Simulation summary

Within PET-OMAD-S (machine-learned potential), Bi1 Nb1 O4 (C2, #5) is found to have a cell volume V (Z = 2) of 184.8 Å³. zinc-blende BeSe (F-43m) was studied in MACE-MPA-0 (machine-learned potential), where its cell volume V equals 142.1 Å³ and its number of atoms in the cell equals 8. Within r²SCAN+D3(BJ), Bi1 O1 S2 Y1 (P4/nmm, #129) is found to have a cell volume V of 211.9 Å³ and a number of formula units Z of 2. Within PBEsol, Au1 Na1 S2 (P4/mbm, #127) is found to have a cell volume V of 168.4 Å³, a number of atoms in the cell of 8 and a volume per atom of 21.05 Å³. As1 C12 Ca2 (P-3m1, #164) was studied in r²SCAN, where its cell volume V equals 179.7 Å³ and its number of atoms in the cell equals 15. Within PET-MAD-S 1.6 (machine-learned potential), As1 Ga1 In1 Sb1 (R3m, #160) is found to have a cell volume V (hexagonal axes) of 343.7 Å³, a number of formula units Z of 3 and a volume per atom of 28.64 Å³. Within r²SCAN, Ga1 Ni4 Si1 (Pmc21, #26) is found to have a cell volume V of 132.1 Å³ and a number of atoms in the cell of 12. Within PBE, Li2 Pb1 Sn1 (P4/mmm, #123) is found to have a cell volume V of 86.30 Å³ and a number of formula units Z of 1.